Calculated properties

[HSE] Os2TaAl in Fm-3m, temperature: 300: lattice thermal conductivity (LTC) along the highest-LTC direction, HSE06-BTE, 300 K = 48.36 W/(m·K), direction-averaged LTC in the isotopically pure limit at 300 K (phonon BTE at the HSE06 level) = 49.61 W/(m·K), 4ph share of the total scattering rate of heat-carrying phonons at 300 K (HSE06 phonon BTE) = 4.3 %, Λ at κ_cum/κL = 0.5 (HSE06 phonon BTE, 300 K) = 130.2 nm, aa component of the lattice thermal conductivity tensor at 300 K (phonon Boltzmann equation, DFT-HSE06) = 48.36 W/(m·K), lattice contribution to the thermal conductivity along b at 300 K (Boltzmann transport, HSE06 hybrid functional) = 48.36 W/(m·K)